[r²SCAN+U] SrCo2(PO4)2 (P-1), (010) surface, ending in O over Co, from the bulk band edges: surface electron affinity = 2.79 eV
[DFT (PBEsol)] PtPb2 (Fm-3m, cubic): elastic constant C44 = 10.40 GPa, Poisson's ratio (Hill average) = 0.410, longitudinal speed of sound in a polycrystal = 2.794 km/s, transverse speed of sound in a polycrystal = 1.091 km/s, elastic Debye temperature = 125.6 K
[DFT (r2SCAN)] YAu4Si2 (Cmmm, orthorhombic): volume = 18.2 Å³/atom
[DFT (r2SCAN)] Lu2(CN2)3 (R32, rhombohedral): electron Frohlich coupling = 3.71, electron polaron binding = 224 meV, hole Frohlich coupling = 2.77, hole polaron binding = 164 meV, hole polaron mass = 2.1 m_e, mean longitudinal polar phonon = 58 meV
[DFT (PBEsol)] PdPtGe (P3m1), (11-20) surface, 4.1 Å film (remark: doubtful): density of states within about 0.2 eV of the Fermi level = 0.595 states/eV per atom
[r²SCAN+rVV10] MgBi2 (Cmcm): quadrupole coupling size (Bi) = 253 MHz, highest NQR line (Bi) = 41.1 MHz
[r²SCAN with HSE06 band edges] Cu4SiP8 (I41/a, tetragonal), O-for-P substitution (OP), site 16f at 0.09 0.14 0.37, in the growth that favours it most: formation energy with Fermi level in mid gap = 3.17 eV
[r²SCAN+rVV10] BiSbI6 (C2): exfoliation energy = 12.0 meV/Å², exfoliation energy = 73 meV/atom, exfoliation energy from a better stacking = 12.3 meV/Å²
[mBEEF] Cd2SnSSe2 (P-3m1, trigonal), on the lattice of Pb2SnSSe2: calculated band gap = 0.30 eV
[hybrid DFT (HSE06)] Ba2YMnO6 (Fm-3m): sizes of the largest moments within atomic spheres (Mn) = 2.57 μB, sizes of the largest moments within atomic spheres (O) = 0.18 μB
[DFT (r2SCAN)] Fe2Co3 (I4/mmm, tetragonal): magnetic moment = 2.27 μB/atom
[DFT (r2SCAN)] Ni2CuSi4 (R-3m, rhombohedral): states at the Fermi level per eV per atom of its element (Ni 3d) = 0.19, states at the Fermi level per eV per atom of its element (Cu 3d) = 0.11, states at the Fermi level per eV per atom of its element (Si 3p) = 0.22
[r²SCAN+U] Cs3Rb2PuF9 (P-3m1): nearest neighbours (Pu–F) = 2.16 Å, nearest neighbours (Rb–F) = 2.67 Å, nearest neighbours (Cs–F) = 2.86 Å
[DFT (r2SCAN)] NiInPaS3 (Cmcm, orthorhombic): mean Bader basin volume (Ni) = 12.8 Å³, mean Bader basin volume (In) = 27.8 Å³, mean Bader basin volume (Pa) = 18.7 Å³, mean Bader basin volume (S) = 25.7 Å³
[DFT (r2SCAN)] Ce5NpN6 (C2/m, monoclinic): magnetisation = 0.42 T, spin polarisation at Fermi level = 58 %
[DFT (r2SCAN)] Y2CuAu3Si4 (P-4m2, tetragonal): volume = 17.9 Å³/atom